Calculated properties

Crystal; Symmetry; System; Method; Result
mercury(II) cyanamide (HgCN2); P2_1/c, #14; (010) biaxial strain, ε = +1.5%; r2SCAN+rVV10; "longest C–neighbour distance in the first coordination sphere 1.284 Å; out-of-plane strain ε_⊥ for the (010) orientation -1.162 %"
C12H4P2Se2; P-1, #2; 2 GPa; HSE06+D3; "longest C–neighbour distance in the first coordination sphere 1.544 Å; volumetric strain -15.25 %"
Nb2Ta2Ti2C3; C2/m, #12; uniaxial strain ε = +1.5% along [100]; r²SCAN; "longest C–neighbour distance in the first coordination sphere 2.207 Å; average lateral strain -0.558 %"